DFT results

DFT-r2SCAN predicts that Y3PtGa3 (C2/m) has a calculated E_gap with SO coupling of 0.00 eV. DFT-r2SCAN gives orthorhombic Ag3Ga (Imm2) an unscreened free-carrier plasma energy ħω_p of 7.59 eV, a lowest principal unscreened plasma frequency of 7.25 eV, a plasmonic FOM (−Re ε/Im ε) at 633 nm of 1.1, a solar absorptance αs (opaque) of 21 %, a visible light transmittance of a 10 nm film of 23 % and a spectral width of the indefinite-permittivity range of 0.00 eV. r2SCAN+rVV10 predicts that monoclinic In15BSb16 (Cm) has a volume of 33.4 Å^3/atom. DFT-r2SCAN predicts that a neutral Al-on-Pt antisite in Mo3Co2PtAl2 (Pm) (32-atom cell, from the pure elements) (remark: doubtful: the cell isn't fully relaxed) has a ΔEf of -0.36 eV. In the lab, NaF (Fm-3m) shows a formation enthalpy of -576.5 kJ/mol (rocksalt, 298 K). r2SCAN+D3 gives rock-salt NaF (Fm-3m) a formation energy from the elements of -3.00 eV atom⁻¹. SevenNet-l3i5 (machine-learned potential) predicts that SnGe3 (R-3m) (+2% uniaxial strain along [11-20]) (remark: without LO-TO splitting) has a maximum zone-center phonon frequency (no LO-TO splitting) of 222 cm-1. DFT-PBEsol gives beta-AgAlO2 a median of the energy distribution of optical transitions of 7.203 eV. DFT-r2SCAN predicts that hexagonal Hf2MnAl3 (P6_3/mmc) has an average Bader volume per Hf atom of 17.1 Å3, an average Bader volume per Mn atom of 18.8 Å3 and an average Bader volume per Al atom of 16.2 Å3. DFT-r2SCAN gives tetragonal Ti2Pd9In (P4/mmm) a titanium 3d occupation number per atom of 2.6, a band center ε_3d − EF of occupied Ti states of -2.54 eV, a palladium 4d occupation number per atom of 9.3, a band center ε_4d − EF of occupied Pd states of -2.97 eV, an indium 5s occupation number per atom of 1.2 and a band center ε_5s − EF of occupied In states of -5.72 eV. AM05 predicts that tetragonal ordered W0.375Mo0.625 (P4mm) (using the Ta3Mo5 cell parameters) (remark: doubtful) has an average DOS within approximately ±0.2 eV of the Fermi level of 0.531 states/eV per atom. r2SCAN+rVV10 predicts that Cs3HgBr5 (Pnma) has an average Bader volume per Cs atom of 39.1 Å3, an average Bader volume per Hg atom of 24.3 Å3 and an average Bader volume per Br atom of 42.1 Å3. PET-OMat-S (machine-learned potential) gives orthorhombic Nb5Cr (Cmmm) (at p = 10 GPa) a volume of 16.4 Å^3/atom. DFT-HSE06 predicts that monoclinic MnScCl6 (C2) has a calculated lowest direct bandgap of 1.59 eV. r2SCAN+rVV10 predicts that trigonal HfTe2 (0001)/orthorhombic Cs2S3 (110) has a shortest film–substrate distance of 3.53 Å and an interface dipole potential step ΔV of 1.42 eV. r2SCAN+rVV10 gives the (100) surface plane of orthorhombic ordered Hg0.5Cd0.5Se (Pmn2_1) (outermost layer HgCdSe2, subsurface HgCdSe2) a scalar surface stress ½ Tr f (positive if tensile) of 0.3 N/m. r2SCAN+rVV10 predicts that rhombohedral ZnBeTe2 (R3m) has a shear modulus G of 31.7 GPa, a modulus of elasticity in tension of 80.0 GPa, a ν of 0.26, a crystal density of 5.42 g/cc, a bulk modulus (K) of 55.9 GPa and an elastic anisotropy index Aᵁ of 0.49. DFT-r2SCAN gives monoclinic CdSiAsP (Cc) a highest lattice vibrational frequency of 490 cm-1, a zone-center wavenumber νLO of the highest longitudinal mode of 490 cm-1, an average phonon frequency of 229 cm-1, an equivalent Debye temperature for the first phonon frequency moment of 440 K, a largest phonon band gap of 70 cm-1 and a vibrational zero-point energy of 42.7 meV/atom. DFT-r2SCAN gives the (100) surface plane of tetragonal CaIn2Ga2 (I4/mmm) (4.6 Å thick layer) a work function Φ of 4.15 eV. HSE06+SOC gives n-type conduction in monoclinic Y3SbO3 (C2/m) a maximum PF/τ at 300 K of 12 ×10¹⁰ W/(m K² s), a maximum PF/τ at 600 K of 18 ×10¹⁰ W/(m K² s) and a maximum PF/τ at 900 K of 23 ×10¹⁰ W/(m K² s). DFT-r2SCAN predicts that monoclinic AgGa4Al (C2/c) has a CIE L* of 93, a color coordinate a* of 0.00, a CIELAB b* of 0.00 and a C* value in CIELAB color space of 1. DFT-r2SCAN predicts that the (102) surface plane of orthorhombic Zr2IrCu (Pmc2_1) has an E_ads(H) from r2SCAN of -0.812 eV. DFT-HSE06 gives orthorhombic La2MgTe3Se (Pnma) a formation energy from the elements of -1.67 eV atom⁻¹. DFT-r2SCAN predicts that hexagonal HfZrCTe (P-6m2) has a Hf 5d projected DOS at the Fermi level (states/eV per Hf atom) of 0.30, a Zr 4d projected DOS at the Fermi level (states/eV per Zr atom) of 0.36, a C 2p projected DOS at the Fermi level (states/eV per C atom) of 0.039, a Te 5s projected DOS at the Fermi level (states/eV per Te atom) of 0.006 and a Te 5p projected DOS at the Fermi level (states/eV per Te atom) of 0.044. DFT-r2SCAN predicts that hexagonal YFe3Si2 (P6_3/mmc) has a resistivity–mean free path product along the worst axis of 31.5 ×10⁻¹⁶ Ω m² and a spin polarization of the current of 60 %.